Computed values

MnSeO4 (I-4) / r²SCAN+U / volume of the unit cell 230.2 Å³ / number of atoms in the cell 12 / volume per atom 19.18 Å³
cubic S3SeZn4 (P-43m, No. 215) / r2SCAN meta-GGA / unit cell volume 162.6 Å³ / number of atoms in the cell 8
tetragonal Co4Mn2PSi (P4/mmm, No. 123) / r2SCAN meta-GGA / cell volume (Z = 1) 86.96 Å³
orthorhombic Ir5Ta (Cmmm, No. 65) / DFT (PBEsol) / unit cell volume (Z = 2) 173.8 Å³
spinel Ag2MoO4 / HSE06 hybrid DFT / cell volume V 827.7 Å³ / number of formula units Z 8 / volume per atom 14.78 Å³
orthorhombic SZr (Cmcm, No. 63) / optB86b-vdW / unit cell volume 140.0 Å³ / number of atoms in the cell 8 / volume per atom 17.50 Å³
triclinic ClHgI2 (P1, No. 1) / rev-vdW-DF2 / conventional cell volume (8 atoms) 290.9 Å³
tetragonal Al5Ru8Ta3 (P4/mmm, No. 123) / r2SCAN meta-GGA / volume of the unit cell (16 atoms) 227.5 Å³
cubic Rh7Zn (Fm-3m, No. 225) / PET-OMat-S (machine-learned potential) / unit-cell volume 447.8 Å³ / number of formula units Z 4 / volume per atom 13.99 Å³
tetragonal CO4Sn (I-4, No. 82) / DFT (PBE) / unit cell volume 157.7 Å³ / number of atoms in the cell 12
orthorhombic B4Zr5 (Immm, No. 71) / r2SCAN meta-GGA / unit cell volume 263.9 Å³ / number of formula units Z 2
tetragonal GeO4Pb2 (I4/mmm, No. 139) / BEEF-vdW / volume of the unit cell (Z = 2) 200.4 Å³
pyrite-type PdSe2 / DFT (PBEsol) / volume of the unit cell (Z = 4) 232.9 Å³ / volume per atom 19.41 Å³
orthorhombic Bi2KNaO12Ti4 (Amm2, No. 38) / r2SCAN meta-GGA / conventional cell volume 513.6 Å³ / number of formula units Z 2
orthorhombic GePt2Si (Pmn21, No. 31) / MS0 / volume of the unit cell (8 atoms) 122.6 Å³
orthorhombic AgAlAu (Fmm2, No. 42) / DFT (PBEsol) / cell volume V 192.7 Å³ / number of atoms in the cell 12
cubic H6LuRh (F-43m, No. 216) / r2SCAN meta-GGA / unit cell volume 297.3 Å³ / number of atoms in the cell 32
orthorhombic CSe2 (Cmce, No. 64) / rev-vdW-DF2 / volume of the conventional unit cell 337.8 Å³ / number of atoms in the cell 12
cubic F6K2Si / DFT (PBE) / unit cell volume (36 atoms) 563.7 Å³ / volume per atom 15.66 Å³
ScVCr2O6 (R3) / MACE-MPA-0 (machine-learned potential) (remark: not the ground state) / volume of the unit cell (hexagonal axes, 30 atoms) 325.4 Å³
rhombohedral CoGa2Mn3V2 (R3m, No. 160) / MACE-MPA-0 (machine-learned potential) / conventional cell volume (hexagonal axes) 294.3 Å³ / number of formula units Z 3 / volume per atom 12.26 Å³
hexagonal Cu3Sn (P63/mmc, No. 194) / PET-OMAD-S (machine-learned potential) / unit cell volume (8 atoms) 110.6 Å³
zinc-blende BeTe / GFN1-xTB (tight binding) / unit cell volume (8 atoms) 171.4 Å³ / volume per atom 21.42 Å³
monoclinic C3Mg4SeY2 (P2/c, No. 13) / r2SCAN meta-GGA / conventional cell volume 743.2 Å³ / number of atoms in the cell 40
orthorhombic Hg3S4Zn (Amm2, No. 38) / Stillinger-Weber (force field) / unit cell volume 413.6 Å³ / number of formula units Z 2
rhombohedral ReW4 (R-3m, No. 166) / MACE-MPA-0 (machine-learned potential) / cell volume V (hexagonal axes) 236.7 Å³ / number of atoms in the cell 15
rhombohedral NS2Y4 (R-3m, No. 166) / r2SCAN meta-GGA / unit-cell volume (hexagonal axes, Z = 3) 442.5 Å³
monoclinic Na2Se3Zr (C2/m, No. 12) / r²SCAN+rVV10 / cell volume 564.7 Å³ / number of formula units Z 4
tetragonal Hf3Pb2Ru2 (I4/mmm, No. 139) / r2SCAN meta-GGA / cell volume V 298.5 Å³ / number of formula units Z 2 / volume per atom 21.32 Å³
monoclinic Hg4SSe2Te3Zn2 (Pm, No. 6) / DFT (PBEsol) / cell volume 345.3 Å³ / number of atoms in the cell 12
Mg4CrSTe4 (I-4) / PET-OMat-S (machine-learned potential) (remark: doubtful: it relaxed to a cell whose proportions differ from the given one's by over 8%) / unit cell volume (Z = 2) 624.6 Å³ / volume per atom 31.23 Å³
RbCuTe (P63/mmc) / BEEF-vdW / unit-cell volume (6 atoms) 198.3 Å³